Simulation summary

Compound	Theory	Remark	Result
Al2O3 with a largely disordered PbY metal gate, with 2 O/nm² at the interface	r2SCAN meta-GGA	a learned potential made the glass	work function of the parted electrode 3.211 eV; unrelaxed work of separation 2.975 J/m²
crystalline WC on amorphous ZrO2 with 4.5 O/nm² between them	r2SCAN meta-GGA	a learned potential made the glass	work function of the parted electrode 6.170 eV